First-principles data

We ran DFT-PBE on NiAgGa2 (space group Amm2) and found that its volume of the unit cell is 138.3 Å³, its number of atoms in the cell is 8 and its volume per atom is 17.29 Å³.
When monoclinic UPbNa2S4 (space group P2/m) is calculated with DFT-r2SCAN, the volume of the unit cell (8 atoms) is 195.0 Å³ and the volume per atom is 24.38 Å³.